Simulation summary

PET-MAD-S 1.6 (machine-learned potential) run on HfO₈Si₂Zr (I4̄m2) finished: unit-cell volume (24 atoms) = 260.8 Å³, volume per atom = 10.87 Å³
DFT-HSE06 run on CaPt₃Si (I4mm) finished: unit-cell volume (Z = 2) = 177.6 Å³
MACE-MPA-0+D3(BJ) (machine-learned potential) run on alpha-quartz silica (P3₂21) finished: unit-cell volume = 113.8 Å³, number of formula units Z = 3
DFT-r2SCAN run on Ho₂PtRu (P4/mmm) finished: unit-cell volume = 78.96 Å³, number of formula units Z = 1
DFT (LDA) run on rock-salt GaTe (Fm-3m) finished: unit-cell volume (8 atoms) = 189.1 Å³
vdW-DF run on HgMgTe₂ (R3m) finished: unit-cell volume (hexagonal axes, 12 atoms) = 447.5 Å³, volume per atom = 37.29 Å³
DFT (LDA) run on Au₃NaS₂ (Fd3̄m) finished: unit-cell volume (96 atoms) = 1852 Å³
DFT-r2SCAN run on LuOF (R-3m) finished: unit-cell volume (hexagonal axes) = 225.2 Å³, number of formula units Z = 6, volume per atom = 12.51 Å³
DFT-PBEsol run on C₄TaTi₂V₃ (C2) (remark: doubtful: it relaxed to a cell whose proportions differ from the given one's by over 8%) finished: unit-cell volume (20 atoms) = 225.6 Å³, volume per atom = 11.28 Å³
optB86b-vdW run on hexagonal yttrium manganite (P6₃cm) finished: unit-cell volume (Z = 6) = 369.6 Å³, volume per atom = 12.32 Å³
DFT-r2SCAN run on Ag₂MgS₄Sn (I4̄2m) finished: unit-cell volume (Z = 2) = 381.1 Å³
PET-OMat-S (machine-learned potential) run on Ca₄N₄Ti (P1̄) finished: unit-cell volume (Z = 2) = 287.2 Å³
Stillinger-Weber (force field) run on CdHg2Te3 (Imm2) finished: unit-cell volume = 405.5 Å³, number of formula units Z = 2
r2SCAN+D4 run on Ga₂SSe₂ (Imm2) finished: unit-cell volume (Z = 2) = 237.6 Å³, volume per atom = 23.76 Å³
HISS run on BaInSr (F4̄3m) finished: unit-cell volume = 580.5 Å³, number of formula units Z = 4
DFT-PBEsol run on InAl4P2As3 (I-4m2) finished: unit-cell volume = 455.7 Å³, number of formula units Z = 2